Eu2Ta2O7Cl2 (space group #12), 151Eu Mössbauer effect; r²SCAN; isomer shift against EuF3 (Eu) 0.3 mm/s
Eu2O2Te (space group #139), 151Eu Mössbauer effect; r²SCAN; isomer shift against EuF3 (Eu) -1.4 mm/s
Pb2EuAtF5 (space group P4/nmm), 151Eu Mössbauer spectrum; r²SCAN; isomer shift against EuF3 (Eu) -15.7 mm/s; quadrupole coupling (Eu) 5.79 mm/s; field gradient Vzz (Eu) 4.60 ×10²¹ V/m²; field gradient's asymmetry (Eu) 0.00
EuNpO4 (space group #15), 151Eu Mössbauer effect; r²SCAN; isomer shift against EuF3 (Eu) 0.3 mm/s
BaEuAg2 (space group #31), 151Eu Mössbauer effect; r²SCAN; isomer shift against EuF3 (Eu) -7.4 mm/s; quadrupole coupling (Eu) 8.71 mm/s; field gradient Vzz (Eu) 6.93 ×10²¹ V/m²; field gradient's asymmetry (Eu) 0.50
EuMgRh (space group #189), 151Eu Mössbauer effect; r²SCAN; isomer shift against EuF3 (Eu) -3.4 mm/s; quadrupole coupling (Eu) -4.27 mm/s; field gradient Vzz (Eu) -3.40 ×10²¹ V/m²; field gradient's asymmetry (Eu) 0.79